First-principles data

Sc4SnC2Se in #187 by r2SCAN+SOC => unit cell volume 139.0 Å³, number of atoms in the cell 8, volume per atom 17.38 Å³
TaSi5Mo2Ru4 in #139 by DFT-r2SCAN => unit cell volume (Z = 2) 322.1 Å³, volume per atom 13.42 Å³
Ti-Co-Cu compound TiCo2Cu in #123 by DFT (LDA) => unit cell volume (Z = 1) 43.91 Å³, volume per atom 10.98 Å³
BaSrZrHfO6 in #47 by DFT (LDA) => unit cell volume 138.7 Å³, number of formula units Z 1, volume per atom 13.87 Å³
Ga2AlAs3 (gallium aluminum arsenide) in #21 by SevenNet-0 (machine-learned potential) => conventional cell volume (24 atoms) 568.7 Å³
BaCaZr2O6 in Cmmm by rigid-ion Morse (force field) => unit cell volume 283.9 Å³, number of formula units Z 2, volume per atom 14.20 Å³
GaSbO3 in #148 by r2SCAN+rVV10 => cell volume V (hexagonal axes, Z = 6) 439.5 Å³
Sc4Ni6SnGe3 in Pm by DFT-r2SCAN => cell volume (14 atoms) 213.8 Å³
L12 YPd3 by DFT (LDA) => volume of the unit cell 64.76 Å³, number of formula units Z 1, volume per atom 16.19 Å³
Li2TeF6 in #149 by DFT-PBEsol => unit cell volume (9 atoms) 110.5 Å³, volume per atom 12.27 Å³
Y-Pt-In compound Y4PtIn3 in #123 by PET-OMAD-S (machine-learned potential) => unit cell volume 194.0 Å³, number of atoms in the cell 8
Rb3TaSe2Po2 in #42 by PET-MAD-S 1.6 (machine-learned potential) => volume of the conventional unit cell (32 atoms) 1303 Å³, volume per atom 40.71 Å³
Ta-Pt-Zn compound TaPt6Zn in #123 by DFT-r2SCAN => cell volume 121.4 Å³, number of formula units Z 1
Fe3Co4Si (iron cobalt silicide) in #139 by DFT-PBEsol => cell volume V (32 atoms) 345.2 Å³
Er2Al3N5 (erbium aluminum nitride) in #29 by DFT-r2SCAN => unit cell volume 972.8 Å³, number of formula units Z 8
Si4GeSn3 in #25 by GFN1-xTB (tight binding) => unit cell volume 205.2 Å³, number of formula units Z 1